Calculated properties

TPSS predicts that SnGeSTe [Pm] has a calculated Eg of 0.46 eV. r2SCAN+U gives perovskite YbCoO₃ a hull distance of 26 meV/atom, a mass per unit volume of 9.21 g/cm3 and a ΔEf with SOC of -2.391 eV/atom. r2SCAN+rVV10 gives UZrSe₄ [C2/m] a U 6d PDOS per atom integrated over occupied states of 2.4, a U 5f PDOS per atom integrated over occupied states of 2.9, a mean energy of the filled uranium 5f states measured from the Fermi level of -1.13 eV, a Zr 4d PDOS per atom integrated over occupied states of 2.6, a Se 4p PDOS per atom integrated over occupied states of 4.4 and a mean energy of the filled selenium 4p states measured from the Fermi level of -2.99 eV. DFT-LDA predicts that a nanosheet of SiBiTe₃ has an electron affinity of 4.28 eV.